Calculated properties

Calculations on Th$_{2}$(CN$_{2}$)N$_{2}$ (P$\bar{3}$m1, trigonal) with r2SCAN yield a high-frequency dielectric constant of 5.58, a frequency of the softest optical mode at the Brillouin-zone center of 92 cm⁻¹, a maximum zone-center phonon frequency with LO-TO splitting of 2190 cm⁻¹ and an average polar-mode frequency ⟨ω⟩ of 233 cm⁻¹.
With r2SCAN, we obtain for RbTlMgF6 (Imma) (no spin) a formation enthalpy of -2.85 eV atom⁻¹.